{"formula": "D0a AlCu₃", "case": "neutral missing Al atom (VAl), Al-rich limit", "xc": "r²SCAN", "defect formation energy (no ionic relaxation) [eV]": 2.14, "change in net magnetisation [μ_B]": 0.0}
{"formula": "GeNi₂Ti", "sg": "#225", "case": "neutral missing Ge atom (VGe), Ge-rich limit", "xc": "r²SCAN", "remark": "ends as Ni on Ge's site beside a vacancy of Ni", "defect formation energy (no ionic relaxation) [eV]": 3.01, "change in net magnetisation [μ_B]": 0.0}
{"formula": "AlAu₂Ti", "sg": "#225", "case": "neutral missing Ti atom (VTi), Ti-rich limit", "xc": "r²SCAN", "defect formation energy (no ionic relaxation) [eV]": 1.00, "change in net magnetisation [μ_B]": 0.0}
{"formula": "V3Ni", "sg": "Pm-3n", "case": "neutral Ni vacancy, Ni-rich", "xc": "r²SCAN", "defect formation energy (no ionic relaxation) [eV]": 3.57, "change in net magnetisation [μ_B]": 0.0}
{"formula": "CrB-type YGe", "sg": "Cmcm", "case": "neutral Y vacancy, Y-rich", "xc": "r²SCAN", "defect formation energy (no ionic relaxation) [eV]": 3.38}
{"formula": "A15 Nb₃Rh", "case": "neutral missing Nb atom (VNb), Nb-rich limit", "xc": "r²SCAN", "defect formation energy (no ionic relaxation) [eV]": 3.25, "change in net magnetisation [μ_B]": 0.0}
{"formula": "Mo₄O₁₅Y₂", "sg": "#14", "case": "neutral missing O atom (VO), 4e site (0.05, 0.03, 0.29), under O-rich conditions", "xc": "r²SCAN", "defect formation energy (no ionic relaxation) [eV]": 5.29, "change in net magnetisation [μ_B]": 0.0}
{"formula": "Co2Ta9S6", "sg": "P-62m", "case": "neutral S vacancy, site 3f at 0.7 0 0, S-rich", "xc": "r²SCAN", "defect formation energy (no ionic relaxation) [eV]": 3.23, "change in net magnetisation [μ_B]": 0.0}
{"formula": "In₃Pd₂", "sg": "#164", "case": "neutral missing Pd atom (VPd), Pd-rich limit", "xc": "r²SCAN", "defect formation energy (no ionic relaxation) [eV]": 1.60, "change in net magnetisation [μ_B]": 0.0}
{"formula": "AlCoMn₂", "sg": "#216", "case": "neutral missing Co atom (VCo), Co-rich limit", "xc": "r²SCAN", "defect formation energy (no ionic relaxation) [eV]": 1.60, "change in net magnetisation [μ_B]": -2.8}
{"formula": "orthorhombic perovskite barium titanate", "case": "neutral missing Ti atom (VTi), Ti-rich limit", "xc": "r²SCAN", "defect formation energy (no ionic relaxation) [eV]": 17.04, "change in net magnetisation [μ_B]": 2}
{"formula": "Ir2Zn11", "sg": "I-43m", "case": "neutral Zn vacancy, site 8c at 0.39 0.39 0.39, Zn-rich", "xc": "r²SCAN", "defect formation energy (no ionic relaxation) [eV]": 1.35, "change in net magnetisation [μ_B]": 0.0}
{"formula": "B₂GaMg₂Rh₅", "sg": "#127", "case": "neutral missing Mg atom (VMg), Mg-rich limit", "xc": "r²SCAN", "defect formation energy (no ionic relaxation) [eV]": 3.10, "change in net magnetisation [μ_B]": 0.0}
{"formula": "CuSiZr", "sg": "#62", "case": "neutral missing Si atom (VSi), Si-rich limit", "xc": "r²SCAN", "defect formation energy (no ionic relaxation) [eV]": 3.56, "change in net magnetisation [μ_B]": 0.0}
{"formula": "B₂CaRh₂", "sg": "#70", "case": "neutral missing B atom (VB), B-rich limit", "xc": "r²SCAN", "defect formation energy (no ionic relaxation) [eV]": 1.90, "change in net magnetisation [μ_B]": 0.0}
{"formula": "Mg6Ir2Pd", "sg": "P-3m1", "case": "neutral Pd vacancy, Pd-rich", "xc": "r²SCAN", "defect formation energy (no ionic relaxation) [eV]": 1.49, "change in net magnetisation [μ_B]": 0.0}